According to r2SCAN, Ni₃Si (#225) has a cell volume V of 167.7 Å³ and a number of atoms in the cell of 16.
At the PBEsol level, TiSi (#65) shows a volume of the conventional unit cell (4 atoms) of 56.61 Å³ and a volume per atom of 14.15 Å³.